DFT results

In3Ga3N2As4 (Pm)
functional: MACE-MPA-0 (machine-learned potential)
unit cell volume: 257.2 Å³
number of formula units Z: 1

YIrAl6 (P4/mmm)
functional: SevenNet-0 (machine-learned potential)
unit cell volume: 151.7 Å³
number of formula units Z: 1
volume per atom: 18.96 Å³

InAl3Ga2Se5S (Cm)
functional: r2SCAN+D3(BJ)
unit cell volume: 598.2 Å³
number of formula units Z: 2

Th3SiC (Cmcm)
functional: r2SCAN
volume of the conventional unit cell (20 atoms): 483.2 Å³

SrPd4Pt2 (I4/mmm)
functional: r2SCAN
unit cell volume: 244.2 Å³
number of atoms in the cell: 14

TaMo2N3 (R32)
functional: PBEsol
unit cell volume (hexagonal axes, 18 atoms): 182.7 Å³

Al2TiN3 (Cmmm)
functional: r2SCAN
volume of the conventional unit cell: 210.6 Å³
number of formula units Z: 4

YZnFeO6 (P312)
functional: PBEsol
volume of the conventional unit cell (Z = 1): 102.6 Å³

Au4Ge4Bi3Sb (P3m1)
functional: BEEF-vdW
unit cell volume (Z = 1): 295.2 Å³

Rb4NaHg3F12 (Im-3m)
functional: r2SCAN
unit-cell volume: 716.8 Å³
number of formula units Z: 2

Zr2Cu2GeSiP2 (P-4m2)
functional: PET-MAD-S 1.6 (machine-learned potential)
conventional cell volume (8 atoms): 123.8 Å³

NaGeCl3 (R3c)
functional: r2SCAN+D3(BJ)-ATM
unit-cell volume (hexagonal axes, Z = 6): 858.5 Å³
volume per atom: 28.62 Å³

chalcopyrite AgInSe2 (I-42d)
functional: PBE
volume of the unit cell: 463.5 Å³
number of atoms in the cell: 16

KAlS2 (Pna21)
functional: HSEsol
conventional cell volume: 397.8 Å³
number of atoms in the cell: 16

Ba(N3)2 (P21/m)
functional: r2SCAN
unit cell volume (Z = 2): 227.4 Å³

LaScInN3 (Imm2)
functional: mBEEF
conventional cell volume (Z = 2): 180.8 Å³

LuHf2Ta4N8 (Cmcm)
functional: r2SCAN
unit cell volume: 693.0 Å³
number of atoms in the cell: 60

SiSn (Pm-3m)
functional: GFN1-xTB (tight binding)
unit cell volume: 34.40 Å³
number of formula units Z: 1

Li3NpS4 (P2/c)
functional: r2SCAN
unit cell volume (16 atoms): 302.2 Å³

Ru3Ge2 (P-6m2)
functional: LDA
volume of the conventional unit cell: 75.32 Å³
number of atoms in the cell: 5

Ni5O6 (Cm)
functional: r2SCAN+U+rVV10
unit-cell volume: 399.5 Å³
number of formula units Z: 4

BSe (R-3m)
functional: HSE06+D3
unit cell volume (hexagonal axes): 184.9 Å³
number of atoms in the cell: 12

Hf3Si3N8 (P-6)
functional: PBEsol
unit cell volume: 187.2 Å³
number of formula units Z: 1

TaSSe (P3m1)
functional: PBE+D3(BJ)
unit cell volume (Z = 4): 237.2 Å³